According to r2SCAN, LiYCr2O8 (space group I-4m2) has a B_0 of 86 GPa.
According to r2SCAN, SrLa2Ga6 (space group P6/mmm) has a B_0 of 64 GPa.
According to MACE-MPA-0 (machine-learned potential), KBa2TaO5 (space group Immm) has a B_0 of 74 GPa.
At the r2SCAN level, Dy5Au2Sb (space group I4/mcm) shows a B_0 of 71 GPa.